{"formula": "ZrBa3Se5", "sg": "P6_3/mcm, no. 193", "xc": "r²SCAN+rVV10", "unit cell volume (18 atoms) [Å³]": 511.9}
{"formula": "Fe3AlSiGe", "sg": "P4mm", "xc": "DFT (r2SCAN)", "cell volume (6 atoms) [Å³]": 66.01}
{"formula": "chalcopyrite Ga0.5Al0.5As", "sg": "I-42d, no. 122", "xc": "DFT (r2SCAN)", "cell volume V [Å³]": 365.0, "number of atoms in the cell": 16}
{"formula": "AuPt", "sg": "R-3m, no. 166", "xc": "DFT (PBE)", "conventional cell volume (hexagonal axes, 6 atoms) [Å³]": 100.5}
{"formula": "2H-NbS2", "sg": "P6_3/mmc, no. 194", "xc": "HSE06+D3(BJ)", "unit-cell volume [Å³]": 106.1, "number of formula units Z": 2}
{"formula": "ScCu2O4", "sg": "C2/c, no. 15", "xc": "r²SCAN+U", "unit cell volume [Å³]": 276.9, "number of atoms in the cell": 28}
{"formula": "Y3NpH8", "sg": "Pm-3m", "xc": "hybrid DFT (HSE06)", "remark": "not the ground state; doubtful: the cells may be in different spin or electronic states, so their differences needn't come from the stated change", "unit cell volume [Å³]": 139.7, "number of formula units Z": 1}
{"formula": "TaCrN2", "sg": "R-3m, no. 166", "xc": "PET-OMat-S (machine-learned potential)", "volume of the conventional unit cell (hexagonal axes) [Å³]": 115.9, "number of formula units Z": 3}
{"formula": "w-InN", "xc": "DFT (PBEsol)", "unit cell volume (Z = 2) [Å³]": 62.11, "volume per atom [Å³]": 15.53}
{"formula": "chalcopyrite Ga0.5Al0.5N", "xc": "DFT (PBEsol)", "cell volume V (16 atoms) [Å³]": 174.6}
{"formula": "AgNiNb6", "sg": "Pm-3, no. 200", "xc": "HISS+SOC", "volume of the conventional unit cell (8 atoms) [Å³]": 135.1}
{"formula": "ε-InSe", "xc": "r²SCAN+rVV10", "unit-cell volume (8 atoms) [Å³]": 235.5}
{"formula": "SrPd2Ga2", "sg": "I4/mmm", "xc": "DFT (PBEsol)", "unit cell volume [Å³]": 195.8, "number of atoms in the cell": 10}
{"formula": "La2O2Br", "sg": "Cmcm, no. 63", "xc": "r²SCAN+rVV10", "cell volume (Z = 4) [Å³]": 468.8}
{"formula": "GaAlLa2", "sg": "Pm, no. 6", "xc": "DFT (r2SCAN)", "unit cell volume [Å³]": 115.5, "number of formula units Z": 1}
{"formula": "Nb2Ta3TiC6", "sg": "P3m1, no. 156", "xc": "MACE-MPA-0 (machine-learned potential)", "unit cell volume (Z = 1) [Å³]": 133.2}
{"formula": "ThMn7O12", "sg": "Pm, no. 6", "xc": "DFT (r2SCAN)", "unit cell volume (20 atoms) [Å³]": 208.0}
{"formula": "zinc blende SiGe", "sg": "F-43m, no. 216", "xc": "DFT (r2SCAN)", "volume of the conventional unit cell [Å³]": 171.3, "number of formula units Z": 4, "volume per atom [Å³]": 21.41}
{"formula": "trigonal ZrLi2F6", "xc": "PET-OMat-S (machine-learned potential)", "unit cell volume (9 atoms) [Å³]": 103.6, "volume per atom [Å³]": 11.51}
{"formula": "Y3Mg2Al", "sg": "P4/mmm", "xc": "rev-vdW-DF2", "cell volume V [Å³]": 155.9, "number of atoms in the cell": 6}
{"formula": "WZ AlAs", "xc": "DFT (LDA)", "volume of the conventional unit cell (Z = 2) [Å³]": 89.16}
{"formula": "MgEu3", "sg": "Immm, no. 71", "xc": "DFT (r2SCAN)", "volume of the unit cell [Å³]": 298.6, "number of atoms in the cell": 8}
{"formula": "GaInP2", "sg": "Pmn2_1, no. 31", "xc": "GFN1-xTB (tight binding)", "cell volume V [Å³]": 192.1, "number of formula units Z": 2}
{"formula": "Hg2MgSe3", "sg": "Cc, no. 9", "xc": "B3LYP", "unit cell volume (Z = 4) [Å³]": 716.3}